Simulation summary

crystal & space group & functional & solar absorptance at zero transmittance [%] & luminous transmittance of a 10 nm thick film [%] & width of the energy range where the principal components of Re ε differ in sign [eV] & interband ε2 averaged over 800–2500 nm \\
\hline
Ge5SeS4 & C2/m, #12 & DFT (r2SCAN) & 39 & 8 & 0.00 & 20 \\
YFeC & Imma, #74 & DFT (r2SCAN) & 53 & 36 & 0.00 & 24 \\